V3O5F3 [#9] | r2SCAN+U shifted to the HSE06 gap | calculated offset of the absorption onset above the band gap 0.14 eV | direct absorption onset at α = 10 μm⁻¹ 2.53 eV | 589 nm absorption coefficient due to k-conserving transitions 0.066 per μm | ideal solar cell efficiency for a 0.5 μm thick absorber with direct absorption only 16.7 %
ordered Sr0.5Ca0.5Te [#194] | r2SCAN+rVV10 shifted to the HSE06 gap | calculated offset of the absorption onset above the band gap 0.76 eV | direct absorption onset at α = 10 μm⁻¹ 3.30 eV | 589 nm absorption coefficient due to k-conserving transitions 0.00 per μm | ideal solar cell efficiency for a 0.5 μm thick absorber with direct absorption only 3.7 %
V5TlS8 [#8] | r2SCAN shifted to the HSE06 gap | calculated offset of the absorption onset above the band gap 0.08 eV | direct absorption onset at α = 10 μm⁻¹ 1.56 eV | 589 nm absorption coefficient due to k-conserving transitions 27 per μm | ideal solar cell efficiency for a 0.5 μm thick absorber with direct absorption only 30.0 %
CsMo3O9 [C2/m] | r2SCAN+U shifted to the HSE06 gap | calculated offset of the absorption onset above the band gap 0.02 eV | direct absorption onset at α = 10 μm⁻¹ 1.19 eV | ideal solar cell efficiency for a 0.5 μm thick absorber with direct absorption only 32.3 %
NbTaSnO6 [#163] | r2SCAN shifted to the HSE06 gap | calculated offset of the absorption onset above the band gap 0.53 eV | direct absorption onset at α = 10 μm⁻¹ 3.50 eV | 589 nm absorption coefficient due to k-conserving transitions 0.00 per μm | ideal solar cell efficiency for a 0.5 μm thick absorber with direct absorption only 4.3 %
PbSe2 [C2/m] | r2SCAN+rVV10 shifted to the HSE06 gap | calculated offset of the absorption onset above the band gap 0.10 eV | direct absorption onset at α = 10 μm⁻¹ 2.00 eV | 589 nm absorption coefficient due to k-conserving transitions 11 per μm | ideal solar cell efficiency for a 0.5 μm thick absorber with direct absorption only 29.2 %
PbTe [#139] | r2SCAN+rVV10 shifted to the HSE06 gap | calculated offset of the absorption onset above the band gap 1.30 eV | direct absorption onset at α = 10 μm⁻¹ 1.93 eV | ideal solar cell efficiency for a 0.5 μm thick absorber with direct absorption only 4.2 %
Na2TlPuO6 [P21/c] | r2SCAN shifted to the HSE06 gap | calculated offset of the absorption onset above the band gap 0.33 eV | direct absorption onset at α = 10 μm⁻¹ 3.30 eV | 589 nm absorption coefficient due to k-conserving transitions 0.00 per μm | ideal solar cell efficiency for a 0.5 μm thick absorber with direct absorption only 4.8 %
AlCuLa2Se5 [#36] | r2SCAN shifted to the HSE06 gap | calculated offset of the absorption onset above the band gap 0.42 eV | direct absorption onset at α = 10 μm⁻¹ 2.75 eV | 589 nm absorption coefficient due to k-conserving transitions 2.8 per μm | ideal solar cell efficiency for a 0.5 μm thick absorber with direct absorption only 19.8 %
AgCuSr2As2 [#187] | r2SCAN shifted to the HSE06 gap | calculated offset of the absorption onset above the band gap 0.02 eV | direct absorption onset at α = 10 μm⁻¹ 1.68 eV | 589 nm absorption coefficient due to k-conserving transitions 12 per μm | ideal solar cell efficiency for a 0.5 μm thick absorber with direct absorption only 17.2 %
FeAsTe [P21/c] | r2SCAN shifted to the HSE06 gap | calculated offset of the absorption onset above the band gap 0.17 eV | direct absorption onset at α = 10 μm⁻¹ 1.86 eV | 589 nm absorption coefficient due to k-conserving transitions 16 per μm | ideal solar cell efficiency for a 0.5 μm thick absorber with direct absorption only 26.5 %
Li2AgUCl8 [P-1] | r2SCAN+U shifted to the HSE06 gap | calculated offset of the absorption onset above the band gap 0.07 eV | direct absorption onset at α = 10 μm⁻¹ 2.28 eV | 589 nm absorption coefficient due to k-conserving transitions 0.00 per μm | ideal solar cell efficiency for a 0.5 μm thick absorber with direct absorption only 14.7 %
FrAgO [I4/mmm] | r2SCAN+rVV10 shifted to the HSE06 gap | calculated offset of the absorption onset above the band gap 0.59 eV | direct absorption onset at α = 10 μm⁻¹ 3.87 eV | 589 nm absorption coefficient due to k-conserving transitions 0.00 per μm | ideal solar cell efficiency for a 0.5 μm thick absorber with direct absorption only 2.9 %
SnRb2Te5 [#140] | r2SCAN+rVV10 shifted to the HSE06 gap | calculated offset of the absorption onset above the band gap 0.20 eV | direct absorption onset at α = 10 μm⁻¹ 1.46 eV | 589 nm absorption coefficient due to k-conserving transitions 40 per μm | ideal solar cell efficiency for a 0.5 μm thick absorber with direct absorption only 26.8 %
PuTl3K2O6 [#12] | r2SCAN shifted to the HSE06 gap | calculated offset of the absorption onset above the band gap 0.39 eV | direct absorption onset at α = 10 μm⁻¹ 2.99 eV | 589 nm absorption coefficient due to k-conserving transitions 0.00 per μm | ideal solar cell efficiency for a 0.5 μm thick absorber with direct absorption only 11.8 %
rhombohedral AgBiSe2 [R-3m] | r2SCAN shifted to the HSE06 gap + spin-orbit coupling | calculated offset of the absorption onset above the band gap 0.55 eV | direct absorption onset at α = 10 μm⁻¹ 1.33 eV | 589 nm absorption coefficient due to k-conserving transitions 81 per μm | ideal solar cell efficiency for a 0.5 μm thick absorber with direct absorption only 8.5 %
CsK2WF6 [P21/c] | r2SCAN+U shifted to the HSE06 gap | calculated offset of the absorption onset above the band gap 2.62 eV | direct absorption onset at α = 10 μm⁻¹ 7.85 eV | 589 nm absorption coefficient due to k-conserving transitions 0.00 per μm | ideal solar cell efficiency for a 0.5 μm thick absorber with direct absorption only 0.4 %
trirutile-type MoLi2F6 [#136] | r2SCAN+U shifted to the HSE06 gap | calculated offset of the absorption onset above the band gap 3.09 eV | direct absorption onset at α = 10 μm⁻¹ 5.39 eV | 589 nm absorption coefficient due to k-conserving transitions 0.00 per μm | ideal solar cell efficiency for a 0.5 μm thick absorber with direct absorption only 1.9 %
MnCaTlBr6 [#147] | r2SCAN+U+rVV10 shifted to the HSE06 gap | calculated offset of the absorption onset above the band gap 0.09 eV | direct absorption onset at α = 10 μm⁻¹ 1.11 eV | 589 nm absorption coefficient due to k-conserving transitions 6.5 per μm | ideal solar cell efficiency for a 0.5 μm thick absorber with direct absorption only 29.0 %
MnLaSrN4 [#11] | r2SCAN shifted to the HSE06 gap | calculated offset of the absorption onset above the band gap 0.12 eV | direct absorption onset at α = 10 μm⁻¹ 2.47 eV | 589 nm absorption coefficient due to k-conserving transitions 0.00 per μm | ideal solar cell efficiency for a 0.5 μm thick absorber with direct absorption only 17.3 %
M2-phase VO2 | r2SCAN+U shifted to the HSE06 gap | calculated offset of the absorption onset above the band gap 0.33 eV | direct absorption onset at α = 10 μm⁻¹ 2.50 eV | 589 nm absorption coefficient due to k-conserving transitions 0.00 per μm | ideal solar cell efficiency for a 0.5 μm thick absorber with direct absorption only 15.4 %
LiBa3Ru2O9 [Cmcm] | r2SCAN shifted to the HSE06 gap | calculated offset of the absorption onset above the band gap 0.23 eV | direct absorption onset at α = 10 μm⁻¹ 0.88 eV | 589 nm absorption coefficient due to k-conserving transitions 16 per μm | ideal solar cell efficiency for a 0.5 μm thick absorber with direct absorption only 10.8 %
RuNiLaRaO6 [#82] | r2SCAN+U shifted to the HSE06 gap | calculated offset of the absorption onset above the band gap 0.06 eV | direct absorption onset at α = 10 μm⁻¹ 2.82 eV | 589 nm absorption coefficient due to k-conserving transitions 0.00 per μm | ideal solar cell efficiency for a 0.5 μm thick absorber with direct absorption only 10.9 %
HfLi2Rb2Se4 [#12] | r2SCAN+rVV10 shifted to the HSE06 gap | calculated offset of the absorption onset above the band gap 0.06 eV | direct absorption onset at α = 10 μm⁻¹ 3.31 eV | 589 nm absorption coefficient due to k-conserving transitions 2.9 per μm | ideal solar cell efficiency for a 0.5 μm thick absorber with direct absorption only 22.7 %